Calculated properties

Q: What does DFT-r2SCAN give for In3AlNSb3 (space group Amm2)?
A: The longest In bond length in the first coordination shell is 2.393 Å.